Crystal & Symmetry & Method & Result \\
\hline
La3Co7Pd2 & R-3m & r2SCAN with spin–orbit coupling & orbital magnetic moment of palladium with spins along c 0.004 μB; orbital moment of Pd for a-axis magnetisation 0.005 μB \\
CoNi5Rh2 & I4/mmm & r2SCAN with spin–orbit coupling & orbital magnetic moment of cobalt with spins along c 0.073 μB; orbital moment of Co for a-axis magnetisation 0.076 μB \\
MnFeRhGa & P-4m2 & r2SCAN with spin–orbit coupling & orbital magnetic moment of rhodium with spins along c -0.003 μB; orbital moment of Fe for a-axis magnetisation 0.051 μB; orbital moment of Rh for a-axis magnetisation 0.005 μB \\
CoV2S4 & C2/m & r2SCAN with spin–orbit coupling & Co orbital magnetic moment (spin quantization axis along b) 0.080 μB; V orbital magnetic moment (spin quantization axis along b) -0.017 μB \\
Fe8Co2Ga & C2/m & r2SCAN with spin–orbit coupling & Co orbital magnetic moment (spin quantization axis along b) 0.069 μB \\
VSe & P6_3/mmc & r2SCAN with spin–orbit coupling & V orbital moment for magnetization along [120] -0.010 μB; orbital moment of V for a-axis magnetisation -0.010 μB \\
Ti5CoSb3 & P6_3/mcm & r2SCAN with spin–orbit coupling & orbital magnetic moment of cobalt with spins along c 0.061 μB; orbital moment of Co for a-axis magnetisation 0.049 μB \\
NiRh3 & Pmmm & r2SCAN with spin–orbit coupling & orbital moment of Ni for a-axis magnetisation 0.046 μB \\
VCrRhPt & I-4m2 & r2SCAN with spin–orbit coupling & orbital magnetic moment of vanadium with spins along c -0.005 μB; orbital moment of V for a-axis magnetisation -0.006 μB \\
Ba3CeFe2O8 & P-3m1 & r2SCAN with spin–orbit coupling & orbital moment of Ce for a-axis magnetisation -0.005 μB \\
LaFeGe2 & Cmmm & r2SCAN with spin–orbit coupling & orbital magnetic moment of iron with spins along c 0.067 μB \\
η-Mo4Co2C & - & r2SCAN with spin–orbit coupling & orbital moment of Co for a-axis magnetisation 0.040 μB \\